Simulation summary

## HfZrSi [Ima2]
DFT-r2SCAN results
R(450 nm): 48 %
R(550 nm): 49 %
R(633 nm): 51 %
R(650 nm): 51 %